Q: What does r²SCAN+U give for Sr2FeScO5 (No. 46)?
A: The conventional cell volume (36 atoms) is 515.9 Å³ and the volume per atom is 14.33 Å³.

Task: estimate the vdW-DF-cx result for PbZnS2 (No. 8).
Answer: conventional cell volume 188.2 Å³, number of atoms in the cell 8 and volume per atom 23.53 Å³

Q: What does r2SCAN give for Y2Be2SiO7 (No. 15)?
A: The conventional cell volume (Z = 4) is 500.6 Å³.

Q: What does rev-vdW-DF2 give for Sn2SbNbO6 (Pmm2)?
A: The conventional cell volume (Z = 1) is 159.6 Å³ and the volume per atom is 15.96 Å³.

Task: estimate the PBEsol result for NaCrSe2 (R-3m).
Answer: conventional cell volume (hexagonal axes) 241.9 Å³ and number of formula units Z 3

Q: What does PET-OMAD-S (machine-learned potential) give for magnesium orthotitanate (No. 12)?
A: The conventional cell volume is 162.4 Å³, the number of formula units Z is 2 and the volume per atom is 11.60 Å³.

Q: What does HISS give for HgCu5 (No. 189)?
A: The conventional cell volume is 80.84 Å³, the number of atoms in the cell is 6 and the volume per atom is 13.47 Å³.

Q: What does optB88-vdW+U give for K2NaNbO8 (I-42m)?
A: The conventional cell volume (Z = 2) is 336.7 Å³.

Q: What does HSE06 give for K2HgSnTe4 (I-42m)?
A: The conventional cell volume is 568.0 Å³ and the number of atoms in the cell is 16.

Task: estimate the PBEsol result for Ni3WO6 (No. 146).
Answer: conventional cell volume (hexagonal axes) 296.8 Å³ and number of formula units Z 3

Q: What does LDA give for face-centered cubic copper?
A: The conventional cell volume (4 atoms) is 43.77 Å³.

Task: estimate the r2SCAN result for LaAlTiO5 (C2/c).
Answer: conventional cell volume (32 atoms) 400.2 Å³

Q: What does PET-OMat-S (machine-learned potential) give for LaYSc2Zn2In2 (No. 115)?
A: The conventional cell volume (Z = 1) is 193.9 Å³.

Q: What does PBE give for CsCl-type CsBr (Pm-3m)?
A: The conventional cell volume (Z = 1) is 84.60 Å³.

Q: What does PBEsol+D3 give for BaSr2Ca2Te5 (No. 12)?
A: The conventional cell volume is 692.9 Å³ and the number of formula units Z is 2.

Task: estimate the EAM (force field) result for TaW4 (C2/m).
Answer: conventional cell volume (Z = 2) 162.1 Å³